DFT results

NbSeBr (space group P63mc) / optB86b-vdW / calculated smallest direct bandgap minus fundamental bandgap of an isolated layer: 0.22 eV / ionisation energy of a free-standing layer: 4.78 eV / vacuum potential step across an isolated monolayer: 1.57 eV / calculated band gap shift of the free-standing single layer relative to the bulk: 0.39 eV / net sheet magnetisation of a free-standing layer: 0 μB per nm²
La₂MgO₄ (space group #64) / DFT-LDA (remark: without LO-TO splitting) / highest optical phonon frequency at Γ: 705 cm-1
AgPb (space group #123) / PET-OMAD-S (machine-learned potential) (remark: doubtful: the cell and its end members may not have kept one structure) / alloy formation energy referenced to the Fm3̄m phases of lead and silver: 118.0 meV atom⁻¹
NaLiWO₄ (space group #74) / r²SCAN / high-frequency dielectric constant ε∞: 2.92 / lowest optical phonon frequency: 84 cm-1 / maximum zone-center phonon frequency with LO-TO splitting: 942 cm-1 / Li vibrational wavenumber (in phase with its own images): 258 cm-1
half-Heusler MgNiBi (space group #216) / GGA-PBE / enthalpy of formation: -0.21 eV/atom
ZrTaSi2 (space group P4/mmm) / GGA-PBEsol / enthalpy of formation: -0.40 eV/atom
Ba₂NdCu₃O₆ (space group #123) / r²SCAN / enthalpy of formation: -2.09 eV/atom
In (space group I4/mmm), at 0.5 GPa / GGA-PBEsol / ρ_calc: 7.531 g cm⁻³ / average distance from each atom to its closest neighbor: 3.267 angstrom / (V − V0)/V0: -1.091 % [experimental value: In (distorted ccp, I4/mmm) at ambient pressure: density = 7.31 g/cm³]
Ag₃Cd₂Fe₃S₈ (space group #9) / r2SCAN+rVV10 / maximum local magnetic moment: 3.50 Bohr magnetons / saturation magnetization: 0.17 T / energy of the lowest non-ferromagnetic order relative to the ferromagnetic state: -278 meV per magnetic atom
ilmenite-type LiNbO3 (space group R-3), neutral O vacancy, 40-atom cell / revPBE / calculated width of the largest electronic gap close to EF: 2.788 eV / calculated E_gap (HOMO-LUMO): 0.927 eV [experimental value: undoped LiNbO3 (R3c): optical gap = 3.7 eV (298 K)]
HgAsO₃ (space group #162) / r2SCAN, of the electrons alone, at long wavelengths / n_max − n_min: 0.313 / refractive index: 2.040
Cr₂O₃ (space group #14) / r2SCAN+U / ρ_calc: 5.25 g cm⁻³ / formation energy ΔEcp relative to the most competing phases: 168 meV atom⁻¹ [experimental value: Cr2O3 (R-3c): density = 5.2 g/cm³ (theoretical full density)]